Calculated properties

* Mg4AsBr3Cl2 (P31m), neutral bromine antisite on the chlorine site, 30-atom cell: r2SCAN average nearest-neighbor outward relaxation at the defect site 0.102 Å, maximum host-atom displacement Δr_max 0.102 Å
* HgZnSSe (R3m), neutral Hg vacancy, 28-atom cell: PBEsol average nearest-neighbor outward relaxation at the defect site -0.227 Å, maximum host-atom displacement Δr_max 0.262 Å